| Compound | Space group | Theory | Unit-cell volume [Å³] | Number of atoms in the cell | Volume per atom [Å³] |
|---|---|---|---|---|---|
| In3Ga3NPSb4 | Pmm2, #25 | PET-OMat-S (machine-learned potential) | 330.5 | 12 | 27.54 |